When a Mg substitutional on In (Mg_{In}) in luzonite-type In0.75Ga0.25As in P-43m (at the allowed chemical potentials that minimize its formation energy) is calculated with r²SCAN+rVV10 with HSE06 band edges, the formation energy with Fermi level in mid gap is 0.56 eV. We ran r²SCAN with HSE06 band edges on a Si substitutional on Al (Si_{Al}) in tetragonal Al4C2SeS in I-4 (at the allowed chemical potentials that minimize its formation energy) and found that its formation energy with Fermi level in mid gap is 0.49 eV. We ran r²SCAN+rVV10 with HSE06 band edges on a Te-on-Cd antisite defect (Te_{Cd}) in tetragonal cadmium telluromolybdate in P-421m (at the allowed chemical potentials that minimize its formation energy) (remark: further charges may be stable) and found that its formation energy with Fermi level in mid gap is 0.26 eV. We ran r²SCAN+rVV10 with HSE06 band edges on a Te substitutional on Sb (Te_{Sb}) in stibnite antimony trisulfide in Pnma (4c site at fractional coordinates (0.03, 0.25, 0.17), growth optimized for forming this defect) and found that its formation energy with Fermi level in mid gap is 0.41 eV.